Simulation summary

When a-In2O3-Ga2O3-ZnO (molar ratio 36.8:34.2:29.1) is calculated with r²SCAN+rVV10 (remark: a learned potential made the glass), the specific mass is 6.05 g/cm3.

We ran r²SCAN+U on Ba8Pd8O23 in P-1 and found that its volumetric mass density is 6.41 g/cm3 and its energy relative to competing phases is 33 meV per atom.

We ran r²SCAN+rVV10 on NiHfS3 in C2/m and found that its volumetric mass density is 5.51 g/cm3, its energy relative to competing phases is 135 meV per atom, its cohesive energy E_c is 5.32 eV per atom and its DOS at the Fermi level is 0.33 per eV per atom.

We ran r²SCAN+rVV10 on amorphous Si58Ge30Zr12 oxide (remark: a learned potential made the glass) and found that its gravimetric density is 2.984 g/cm3, its modulus of elasticity is 56.446 GPa, its cation coordination number (mean) is 4.125, its bond length averaged over all bonds is 1.714 Å and its formation energy per atom is -2.655 eV per atom.

When MgCePt2P2 in P-3m1 is calculated with r²SCAN, the volumetric mass density is 9.441 g/cm3, the average distance from each atom to its closest neighbor is 2.565 Å, the cell length a is 4.096 Å, the lattice parameter c is 7.464 Å and the ⟨d_NN⟩ (Pt site, 3-fold coordination) is 2.376 Å.

We ran r²SCAN+rVV10 on a-Si0.88La0.12O0.55N0.93 (remark: a learned potential made the glass) and found that its gravimetric density is 3.413 g/cm3, its modulus of elasticity is 157.168 GPa, its cation coordination number (mean) is 4.343, its bond length averaged over all bonds is 1.873 Å and its formation energy per atom is -1.823 eV per atom.

We ran a learned potential on a-SiO2–Y2O3 (85.1 mol% SiO2, 14.9 mol% Y2O3) and found that its specific mass is 2.941 g/cm3, its total atomic number density is 68.884 atoms/nm³ and its mean coordination number (CN) of cations is 4.582.

When amorphous Zn64Sn29Ga7 oxide is calculated with r²SCAN+rVV10 (remark: a learned potential made the glass), the specific mass is 5.98 g/cm3.